Computed values

r2SCAN0 predicts that CsCl-type RhHf has a total magnetic moment per formula unit of 0.83 μB.

r2SCAN meta-GGA predicts that tungsten manganese boride (WMnB2) (space group Amm2) has a total magnetic moment per formula unit of 0.00 μB.